DFT results

| compound | symmetry | system | theory | remark | result |
|---|---|---|---|---|---|
| FeAsS | P21/c | (001) surface, ending in As over S | r2SCAN | - | surface energy 1.21 J/m² |
| orthorhombic C2H3P | Cmc21 | - | PET-MAD-S 1.6+D3(BJ) (machine-learned potential) | - | volume 12.9 Å³ per atom |
| Cu3Ti-type Cu3Sn | - | Pt in dilute solid solution | r2SCAN | it replaces Cu; with a chemical potential of 0.0 eV for the replaced atom | heat of solution from its element -0.82 eV |
| orthorhombic Ge2S3 | Pnma | selenium substituting for sulfur, 4c site at fractional coordinates (0.27, 0.25, 0.71), growth optimized for forming this defect | r²SCAN+rVV10 with HSE06 band edges | - | formation energy with Fermi level in mid gap 0.09 eV |